{"formula": "W2TaC3", "sg": "P-6m2", "xc": "DFT (PBE)", "conventional cell volume (Z = 1) [Å³]": 65.21}
{"formula": "BaRh2Zn3", "sg": "P6/mmm", "xc": "SevenNet-0 (machine-learned potential)", "remark": "doubtful: it relaxed to a cell whose proportions differ from the given one's by over 8%", "unit cell volume [Å³]": 117.9, "number of formula units Z": 1}
{"formula": "HfTiTa2Ge2", "sg": "P4mm", "xc": "DFT (PBEsol)", "conventional cell volume [Å³]": 104.0, "number of formula units Z": 1, "volume per atom [Å³]": 17.33}
{"formula": "HfTi3Si3Ge", "sg": "Pm", "xc": "DFT (PBEsol)", "cell volume V [Å³]": 122.9, "number of atoms in the cell": 8, "volume per atom [Å³]": 15.37}
{"formula": "Sc5Bi4Se", "sg": "I4/mmm", "xc": "r2SCAN+rVV10", "unit cell volume [Å³]": 510.0, "number of formula units Z": 2, "volume per atom [Å³]": 25.50}
{"formula": "rhombohedral KNbO3", "sg": "R3m", "xc": "r2SCAN meta-GGA", "unit cell volume (hexagonal axes, Z = 3) [Å³]": 195.2, "volume per atom [Å³]": 13.01}
{"formula": "Sr2Pt2Sn", "sg": "C2/c", "xc": "SevenNet-l3i5 (machine-learned potential)", "unit cell volume (Z = 4) [Å³]": 514.9, "volume per atom [Å³]": 25.75}
{"formula": "AlSI", "sg": "Pmn21", "xc": "BEEF-vdW", "conventional cell volume [Å³]": 196.1, "number of formula units Z": 2, "volume per atom [Å³]": 32.68}